Simulation summary

With r2SCAN, we obtain for HoIrSn [P-62m, hexagonal] a (1/ρ)(dρ/dT) at 300 K of 0.34 % per K, a volume resistivity at 77 K of 12 uOhm cm, a ρ_wire (8 nm, 300 K, best of three axes) of 44 uOhm cm, a current-weighted average electron MFP ⟨ℓ⟩ at 300 K of 4.6 nm, a Drude relaxation time at 300 K of 7.2 fs and a Wiedemann–Franz estimate of κ_e at T = 300 K of 13 W m⁻¹ K⁻¹.
Calculations on a dilute La solute in AuSn2 [Pbca] with r2SCAN (remark: it replaces Sn) yield a solution enthalpy at the solid solubility limit of 1.25 eV and a solute-induced volume change of 11.1 Å³ per solute atom.
With r2SCAN, we obtain for Rb2LiCrI6 [P-3m1, trigonal] (remark: doubtful) an electron band mass of 1.01 m_e.
With r2SCAN+rVV10, we obtain for hexagonal C (0001) covered by Ir (111) an ideal work of separation of 0.557 J m-2, a minimum distance across the interface d_min of 3.41 Å and a Φ(Ir) − Φ(C) of 1.27 eV.
Calculations on CaAgSnSbO6 [R-3, rhombohedral] with r2SCAN yield an enthalpy of formation of -1.80 eV atom⁻¹.
Calculations on HfTaFe4 [F-43m, cubic] with r2SCAN yield a bulk elastic modulus of 178 GPa.
With PBEsol, we obtain for Ta6BeGe2 [P-62m, hexagonal] a magnetic moment of 0.00 μ_B/atom.
With r2SCAN+rVV10, we obtain for a-InSiTe (atomic ratio In:Si:Te = 20:29:51) (remark: a learned potential made the glass; its conductivities tend to be high) a minimum thermal conductivity at 300 K (Cahill-Pohl model) of 0.29 W m⁻¹ K⁻¹, a high-T Cahill-Watson-Pohl minimum thermal conductivity of 0.30 W m⁻¹ K⁻¹, a longitudinal sound velocity of 2.62 km/s and a transverse sound velocity of 1.45 km/s.
Calculations on Al3Cu4 [I4/mmm, tetragonal] (+1% uniaxial strain along [001]) with PBEsol (remark: doubtful) yield a uniaxial tensile stress (negative in compression) of 0.957 GPa.
Calculations on Co2NiPd6 [Fmmm] with r2SCAN yield a product of resistivity and electron mean free path along the least favourable axis of 12.4 ×10⁻¹⁶ Ω m² and a transport spin polarization of 41 %.
With r2SCAN, we obtain for Ba2Pt2In3 [C2/m] a free-carrier plasma energy without interband screening of 3.60 eV, a smallest principal Drude plasma energy ħω_p of 2.68 eV, an energy of the lowest-lying plasmon of 10.32 eV, a plasmonic quality factor −ε_1/ε_2 at 633 nm of 0.21, a solar absorptivity of the opaque material of 44 % and a daylight transmittance of a 10 nm film of 30 %.
Calculations on LiO [F-43m] with MS2 yield an average DOS within approximately ±0.2 eV of the Fermi level of 1.921 states/eV per atom, an average Fermi velocity of 1.622 10⁵ m/s and a ΔE relative to P63/mmc of 876.8 meV atom⁻¹.
With r2SCAN+rVV10, we obtain for amorphous C67B28Si5 at 2.778 g/cm³ (remark: a learned potential made the glass) a minimum thermal conductivity at 300 K (Cahill-Pohl model) of 1.9 W m⁻¹ K⁻¹, a high-T Cahill-Watson-Pohl minimum thermal conductivity of 4.1 W m⁻¹ K⁻¹, a longitudinal sound velocity of 13.1 km/s and a transverse sound velocity of 7.68 km/s.
Calculations on Na2Ni3Cl8 [R-3m, rhombohedral] with r2SCAN+U yield a mean local plus induced spin moment per Ni atom of 2 Bohr magnetons.
Calculations on Zr2Fe3Si [P6_3/mmc, hexagonal] with r2SCAN yield a plasma energy of 2.80 eV, a square root of the mean-square Fermi velocity of 3.18 ×10⁵ m/s, a ρ_0 × λ of 21.8 ×10⁻¹⁶ Ω m², a lowest plasma frequency ω_p of 2.26 eV, a largest principal value of ω_p of 3.66 eV and a ρ_0λ along the best axis of 13.3 ×10⁻¹⁶ Ω m².
Calculations on PtAgAu [C2/m, monoclinic] with r2SCAN yield an optical reflectivity R at 450 nm of 55 %, an optical reflectivity R at 550 nm of 59 %, an optical reflectivity R at 633 nm of 61 % and an optical reflectivity R at 650 nm of 62 %.